Calculated properties

At the r²SCAN+rVV10 level, Tl8Si3Te3Se7 (P1) shows a magnetic moment of 0.00 μB per formula unit.
According to HSE06+D3, ThTi6S14 (R-3) has a magnetic moment of 0.00 μB per formula unit.
At the r²SCAN+U level, CrNaSi2O6 (C2/c) shows a magnetic moment of 3.0 μB per formula unit.
According to GGA-PBE, CrNa2O2 (Immm) (remark: another spin order may be lower) has a magnetic moment of 3.31 μB per formula unit.